Gd3Ni6Si2 (space group #229) / PBE+U / volume of the unit cell (44 atoms): 687.3 Å³
HfN3P (space group #38) / vdW-DF-cx / unit cell volume: 144.2 Å³ / number of atoms in the cell: 10
NiIrSi4 (space group P4/mmm) / r2SCAN meta-GGA / unit cell volume: 84.72 Å³ / number of formula units Z: 1
CHfNZr (space group #160) / r2SCAN meta-GGA / volume of the unit cell (hexagonal axes): 147.7 Å³ / number of formula units Z: 3 / volume per atom: 12.31 Å³
PdTi2V3 (space group #166) / HSE12 / cell volume V (hexagonal axes): 263.3 Å³ / number of atoms in the cell: 18
FeMnN (space group #157) / DFT-LDA / conventional cell volume: 77.49 Å³ / number of formula units Z: 3
AgLaOSe (space group #156) / MACE-MPA-0 (machine-learned potential) (remark: doubtful) / unit cell volume (4 atoms): 95.87 Å³
K8Nb5O24Os3 (space group #221) / r2SCAN meta-GGA / unit-cell volume: 495.6 Å³ / number of atoms in the cell: 40